DFT results

| formula | symmetry | method | remark | B/G ratio | longitudinal acoustic velocity [km s⁻¹] | shear sound velocity [km s⁻¹] | average speed of sound [km s⁻¹] | θ$_D$ [K] | minimum lattice thermal conductivity κ$_{min}$ [W m⁻¹ K⁻¹] |
|---|---|---|---|---|---|---|---|---|---|
| tetragonal yttrium selenide fluoride | P4/nmm | r²SCAN | - | 1.90 | 5.38 | 2.99 | 3.33 | 380 | 0.93 |
| NbZnAl2 | P4/mmm | r²SCAN | metallic, and in good metals electrons carry most of the heat | 1.54 | 6.62 | 3.90 | 4.33 | 519 | 1.3 |
| tetragonal SrBaOTe | P4/nmm | r2SCAN+rVV10 | - | 2.22 | 3.67 | 1.94 | 2.17 | 210 | 0.44 |
| SrCa3Mn4O12 | Pm | r2SCAN+U | - | 1.73 | 8.32 | 4.75 | 5.28 | 719 | 2.1 |
| rhombohedral CsCaN$_3$O$_6$ | R3 | r²SCAN | - | 2.06 | 3.96 | 2.15 | 2.40 | 287 | 0.74 |
| hexagonal Al$_6$Pd$_4$Sr | P-6m2 | r²SCAN | metallic, and in good metals electrons carry most of the heat | 2.35 | 5.51 | 2.87 | 3.21 | 371 | 0.94 |
| Ta3Ir5 | Cmmm | r²SCAN | metallic, and in good metals electrons carry most of the heat | 2.05 | 5.03 | 2.74 | 3.05 | 365 | 0.94 |
| rhombohedral La$_3$CaBa$_4$Te$_8$ | R-3m | r2SCAN+rVV10 | metallic, and in good metals electrons carry most of the heat | 1.84 | 3.64 | 2.04 | 2.27 | 202 | 0.38 |
| tetragonal VTaCu$_6$Se$_8$ | P-4m2 | r²SCAN | - | 1.62 | 3.49 | 2.03 | 2.26 | 239 | 0.53 |
| trigonal WV$_8$Hf$_3$ | P3m1 | r²SCAN | metallic, and in good metals electrons carry most of the heat | 13.7 | 4.36 | 1.12 | 1.28 | 153 | 0.59 |
| La2AgAl5 | Cmcm | r²SCAN | metallic, and in good metals electrons carry most of the heat | 1.93 | 4.97 | 2.75 | 3.07 | 324 | 0.73 |
| Sc2CuSi2 | C2/m | r²SCAN | metallic, and in good metals electrons carry most of the heat | 1.53 | 7.13 | 4.22 | 4.67 | 546 | 1.3 |